DFT results

## CrCo2Zn (P4/mmm)
DFT-r2SCAN results
states at the Fermi level: 0.57 per eV per atom

## CuPd$_{6}$Pt (Fm$\bar{3}$m)
DFT-PBEsol results
volume: 14.3 Å³/atom